Calculated properties

tetragonal Cu2Se4Si [I-42m] by PBEsol+DMFT -> coefficient of the T-linear term in the electronic heat capacity 13.097 mJ/(mol K²)